- NiHfSe4 [P2/m]: r2SCAN+rVV10 cell volume V 131.0 Å³, number of formula units Z 1
- BeZnSe2 [P-4m2]: MACE-MPA-0 (machine-learned potential) cell volume V 81.85 Å³, number of formula units Z 1
- ZnLi₂SiSe₄ [I4̄]: r2SCANh cell volume V (16 atoms) 362.2 Å³, volume per atom 22.64 Å³
- Mg8Hg8Zn15SnSe32 [P-4]: HSEsol cell volume V (Z = 1) 1599 Å³
- ordered Nb₀.₈Ta₀.₂C [Amm2]: PBE cell volume V 231.8 Å³, number of atoms in the cell 20
- lithium tetrahydridoborate (LiBH₄) [Cc]: r²SCAN cell volume V 198.2 Å³, number of formula units Z 4
- Bi₂LaO₄Cl [P4/mmm]: HSE06 cell volume V (Z = 1) 142.8 Å³, volume per atom 17.85 Å³
- ordered Cd₀.₅Zn₀.₅O [P6₃mc]: PBE cell volume V 116.9 Å³, number of atoms in the cell 8, volume per atom 14.62 Å³
- TiHfSr₂O₆ [P4/mmm]: PBE cell volume V 133.1 Å³, number of formula units Z 1
- SnZr₄C₂As [Amm2]: MACE-MPA-0 (machine-learned potential) cell volume V 274.5 Å³, number of formula units Z 2
- Pb₃SeTe₂ [P3̄m1]: PBEsol cell volume V (Z = 1) 189.4 Å³, volume per atom 31.56 Å³
- PdNiSi2 [P21]: PBEsol cell volume V 101.0 Å³, number of atoms in the cell 8